First-principles data

MACE-MPA-0 (machine-learned potential) gives Zr2CaBaO6 (#25) a unit cell volume of 151.4 Å³ and a number of formula units Z of 1.

r2SCAN predicts that brownmillerite Co2Ca2O5 (#46) (remark: not the ground state; doubtful: the cell's symmetry or starting geometry may have kept it from a lower structure) has a unit cell volume of 424.4 Å³ and a number of atoms in the cell of 36.

optB88-vdW gives Mg4CdS3Se2 (#160) a unit cell volume (hexagonal axes) of 757.1 Å³ and a number of atoms in the cell of 30.

HSE06 gives Ta2ZrC2 (#71) a unit cell volume of 138.4 Å³, a number of atoms in the cell of 10 and a volume per atom of 13.84 Å³.

r2SCAN predicts that Ga2Zn3Rh9Li4 (#164) has a unit cell volume of 231.7 Å³ and a number of formula units Z of 1.

HSE06 gives Ag2MnPbSe4 (I-42m) a unit cell volume (16 atoms) of 450.6 Å³.

MACE-MPA-0 (machine-learned potential) gives AlMg2NaS4 (#121) a unit cell volume (16 atoms) of 368.6 Å³.

PET-MAD-S 1.6 (machine-learned potential) predicts that ScGa2B2N5 (#160) has a unit cell volume (hexagonal axes) of 291.3 Å³ and a number of atoms in the cell of 30.